DFT results

Compound	Space group	Method	Result
Zn2MnSbO6	P21/m	r2SCAN+U	hole effective mass along the b axis 3.0 m₀; hole effective mass along a 3.1 m₀
AsFO4Sn	Pnma	r²SCAN	hole effective mass along the b axis 1.9 m₀; hole mass parallel to the c-axis 5.4 m₀; hole effective mass along a 13 m₀
H2PSe2Tl	C2/m	r2SCAN+rVV10	hole effective mass along the b axis 0.84 m₀; hole band mass in a direction inclined at 14° to [100] 1.4 m₀; hole eff. mass (14° from ab-plane normal) 2.0 m₀
Br4KTl2	P2/m	r2SCAN+rVV10	hole effective mass along the b axis 1.6 m₀; [101] hole mass 23 m₀
Ba2O13Y2Zn8	Cm	r²SCAN	hole effective mass along the b axis 1.2 m₀; hole effective mass along a 2.2 m₀; hole mass parallel to the c-axis 21 m₀
GaO3Sb	Pcca	r²SCAN	hole effective mass along a 0.60 m₀; hole effective mass along the b axis 2.0 m₀; hole mass parallel to the c-axis 2.4 m₀
AgCaF6Gd	P-6	r²SCAN	hole eff. mass (ab plane) 26 m₀; hole mass parallel to the c-axis 13 m₀
Mg14MnO16Sr	Pmmm	r2SCAN+U	hole effective mass along a 2.8 m₀; hole effective mass along the b axis 46 m₀
F6Tl2W	P21/c	r2SCAN+U	hole band mass in a direction inclined at 11° to [100] 5.4 m₀; hole effective mass along the b axis 13 m₀; hole eff. mass (11° from ab-plane normal) 30 m₀
KTlCdF4	I4mm	r²SCAN	hole eff. mass (ab plane) 1.5 m₀
Ba6HfS14Zn6	I4/mcm	r²SCAN	hole eff. mass (ab plane) 3.9 m₀; hole mass parallel to the c-axis 1.7 m₀
Cl6KPbV	P312	r2SCAN+U+rVV10	hole eff. mass (ab plane) 2.0 m₀; hole mass parallel to the c-axis 4.7 m₀
Cu2F8TlY	I422	r²SCAN	hole eff. mass (ab plane) 8.7 m₀; hole mass parallel to the c-axis 14 m₀
C8H5NO	P21/c	r2SCAN+rVV10	hole effective mass along the b axis 5.0 m₀; hole eff. mass (26° from bc-plane normal) 8.2 m₀; effective mass of holes at an angle of 7° to [10−1] 23 m₀
magnetoplumbite-type Al12O19Sr	-	r²SCAN	hole eff. mass (ab plane) 1.2 m₀
alpha-CuNa2O7P2	-	r²SCAN	hole effective mass along a 20 m₀
NaCrGeSe3	P21/m	r2SCAN+rVV10	hole effective mass along the b axis 0.44 m₀; hole effective mass at 3 degrees from the crystallographic c direction 0.71 m₀; hole eff. mass (3° from bc-plane normal) 2.5 m₀
Cu2GdO2TbTe2	P4mm	r²SCAN	hole eff. mass (ab plane) 0.38 m₀; hole mass parallel to the c-axis 2.3 m₀
LaLiO4Si	P21/c	r²SCAN	hole effective mass at 13 degrees from the crystallographic c direction 1.6 m₀; hole effective mass along the b axis 5.4 m₀; hole eff. mass (13° from bc-plane normal) 6.1 m₀
IPoSc	Pmmn	r2SCAN+rVV10	hole effective mass along a 0.17 m₀; hole effective mass along the b axis 0.40 m₀
Cu3O6Sr2Y	P4/mmm	r²SCAN	hole eff. mass (ab plane) 0.44 m₀
SrAl2GeO6	C2/c	r²SCAN	hole eff. mass (15° from bc-plane normal) 1.9 m₀; hole effective mass along the b axis 2.1 m₀; hole effective mass at 15 degrees from the crystallographic c direction 3.8 m₀
BaO4Rb2Th	P2/m	r²SCAN	effective mass of holes at an angle of 13° to [10−1] 0.73 m₀; effective mass of holes at an angle of 11° to [101] 5.5 m₀; hole effective mass along the b axis 7.3 m₀
BiF2O4Rb5	Amm2	r2SCAN+rVV10	hole effective mass along a 2.5 m₀